According to r2SCAN with HSE06 band edges, a calcium-on-gallium antisite (Ca_Ga) in CaGa2O4 in Pna2_1 (site 4a at 0.15 0.24 0.35, in the growth that favours it most) has a defect formation energy at the valence band maximum (q = +3) of -0.37 eV, a defect formation energy at the valence band maximum (q = +2) of 0.57 eV, a defect formation energy at the valence band maximum (q = 0) of 2.49 eV and a defect formation energy at the valence band maximum (q = -1) of 4.31 eV.
At the r2SCAN+rVV10, against HSE06's band edges level, carbon replacing nitrogen (C_N) in N3S3F3 in R-3 shows an ionization energy of the deepest defect level, measured from the nearer band edge of 2.08 eV, a donor depth below E_c of 3.47 eV, an acceptor CTL w.r.t. VBM of 3.38 eV, a defect capture barrier E_b (classical) of 1.90 eV and an acceptor-related emission peak energy of 2.54 eV.
At the r²SCAN level, Sc8SiSe4S3 in R-3m shows a real permittivity ε′ at 633 nm of 0.50 and an imaginary part of the dielectric function at 633 nm of 6.1.
According to r2SCAN+rVV10 shifted to the HSE06 gap, Bi3InTe6 in R3m has a computed onset energy in excess of the band gap E_g of 0.67 eV, a direct optical absorption onset E_onset at 10 μm⁻¹ of 1.37 eV, a 589 nm absorption coefficient due to k-conserving transitions of 57 per μm and an ideal PCE at 0.5 μm absorber thickness (direct transitions only) of 8.9 %.
At the r2SCAN+rVV10 level, amorphous Ti0.6Si0.2La0.14Hf0.06O1.93 (remark: a learned potential made the glass; this method failed its lab check; its conductivities tend to be low) shows a κ_AF at 600 K of 1.11 W/(m K).
According to r2SCAN with HSE06 band edges, a missing magnesium atom (v_Mg) in Mg6SeS5 in C2/m (site 8j at 0.24 0.33 0.75) has an emission bandwidth at room temperature for electron capture by a center of charge -1 of 0.42 eV.
At the r²SCAN level, Ni9Ga2Al in P4/mmm shows a mean Bader atomic volume of nickel of 11.7 Å3, a mean Bader atomic volume of gallium of 10.9 Å3 and a mean Bader atomic volume of aluminum of 5.0 Å3.
At the r²SCAN level, Ca4Rh in I41/amd shows a 3d-projected local density of states at the Fermi level per eV per calcium atom of 0.38 and a 4d-projected local density of states at the Fermi level per eV per rhodium atom of 0.17.
At the mTASK level, CdSnCl6 in P312 shows a hole effective mass (harmonic mean over directions) of 1.278 m_0.
At the r2SCAN+rVV10 level, Rb4OI2 in I4/mmm shows a mass per unit volume of 3.73 g/cm3, a decomposition energy ΔE_d (compound minus competing phases) of -5 meV atom⁻¹ and a cohesion energy of 2.79 eV per atom.
At the r2SCAN with HSE06 band edges level, a molybdenum-on-yttrium antisite (Mo_Y) in Y2Mo4O15 in P2_1/c (in the growth that favours it most) (remark: further charges may be stable) shows a defect formation energy at the valence band maximum (q = +3) of -5.34 eV, a defect formation energy at the valence band maximum (q = +2) of -3.64 eV, a defect formation energy at the valence band maximum (q = +1) of -1.34 eV and a defect formation energy at the valence band maximum (q = 0) of 2.15 eV.
According to r²SCAN, CsTaV2O8 in P2_1/m has a density of states effective mass for electrons of 6.0 m_0, a conduction band effective density of states N_c at room temperature of 3.7e+20 cm⁻³, an energy distance from the lowest conduction band to the next of 0.00 eV, a hole mass of 12 m_0, a valence-band density-of-states effective mass of 11 m_0 and a N_v at room temperature of 8.9e+20 cm⁻³.
At the HSE level, C15H12N2O4 in P-1 shows a computed band-gap energy of 2.8 eV.
At the r2SCAN with HSE06 band edges level, ErSb on O-terminated diamond(111) (remark: this method failed its lab check; 4f levels left out) shows an E_c − E_F at the interface of 4.25 eV and an E_F − E_v at the interface of 1.04 eV.
At the B3LYP level, Eu3In2P4 in Pnnm shows an E_form of -1.0 eV per atom.
According to r2SCAN+U, LiNi(CO3)(SO4) in P2_1 has a maximum sphere-projected spin moment of 1.43 μ_B and a total energy of the lowest non-AM ordering minus that of the lowest AM ordering of -8.0 meV per magnetic atom.